Computed values

r2SCAN+rVV10 run on Nd₃CuGeSe₇ [#173] finished: volume = 24.5 Å³/atom
PET-OMat-S (machine-learned potential) run on AgCuZnGeSe₄ [#82] finished: volume = 24.1 Å³/atom